First-principles data

CoGeV [#194], (0001) in-plane biaxial strain of -0.8% / PET-OMAD-S (machine-learned potential) / lowest ω$_{opt}$(Γ) (< 0 if imaginary) 100.3 cm⁻¹